r2SCAN meta-GGA predicts that δ-ULu6O12 (at 300 K) has a lattice thermal conductivity κL of an individual 100 nm crystallite along the a axis of 2.8 W/m-K, a κL ∥ b (within one 100 nm grain) of 2.8 W/m-K and a lattice thermal conductivity along the c axis within a single 100 nm grain of 3.8 W/m-K.
r2SCAN+SOC predicts that Y2AsBi [P4/nmm] has a cell volume per atom of 32.3 Å³/atom.
r2SCAN meta-GGA predicts that TiNb2Si6 [C222] has a ρ(300 K) of 16.2 uOhm cm.
r2SCAN+U gives CrAlGa2O6 [R3] a paramagnetic Curie temperature θp of -5.0 K.
HSE06 hybrid DFT gives SmKS2(10-14) [R-3m] (terminated by S over KSm, from the bulk band edges) (remark: 4f levels left out) a surface ionization energy of 5.45 eV.
r2SCAN meta-GGA predicts that Sr (strontium) [R-3m] has a T_vis of a 10 nm film of 51 %, a hyperbolic window width of 0.00 eV and an interband ε2 averaged over 800–2500 nm of 24.
r2SCAN+rVV10 gives AgNa3K4Cl8 [R-3m] an electric field gradient Vzz at Na of 0.29 ×10²¹ V/m², an EFG asymmetry parameter η at the Na site of 0.08, a magnitude of the Na quadrupole coupling constant of 0.739 MHz, a position of the highest-frequency peak in the sodium NQR spectrum of 0.370 MHz, an electric field gradient Vzz at Ag of 1.89 ×10²¹ V/m² and an EFG asymmetry parameter η at the Ag site of 0.00.
r2SCAN meta-GGA predicts that Sn7Cr8La21C12 [R3m] has an average QTAIM atomic volume of La of 25.0 Å3, an average QTAIM atomic volume of Cr of 13.6 Å3, an average QTAIM atomic volume of Sn of 47.1 Å3 and an average QTAIM atomic volume of C of 16.2 Å3.
HSE06 hybrid DFT predicts that Mn2Li3O5 [P-1] has a largest magnitude of the magnetisation integrated over one Mn-centred atomic sphere of 3.28 Bohr magnetons.
PET-OMat-S (machine-learned potential) gives RhCu2Zn4 [I4/mmm] an isotropic shear modulus μ (Hill approximation) of 50.02 GPa, a polycrystalline Young's modulus (Hill) of 130.2 GPa, an elastic stiffness constant C11 of 175.3 GPa, an elastic stiffness constant C12 of 59.82 GPa, an elastic stiffness constant C13 of 93.26 GPa and an elastic stiffness constant C33 of 142.6 GPa.
r2SCAN meta-GGA gives In4AgCo2Ti4 [P2/m] an a-axis length of 7.238 Å, a lattice parameter b of 3.082 Å, a c of 8.686 Å, a calculated density of 7.528 g/cm3, a nearest-neighbor distance averaged over all atoms of 2.581 Å and a cell angle beta (conventional cell) of 93.87 °.
r2SCAN+U predicts that VMnAgO4 [Pnma] has a phonon free energy at 50 K of 60 meV per atom, a phonon free energy at 100 K of 57 meV per atom, a phonon free energy at 200 K of 44 meV per atom, a phonon free energy at 298 K of 22 meV per atom, a phonon free energy at 600 K of -81 meV per atom and a phonon free energy at 1000 K of -274 meV per atom.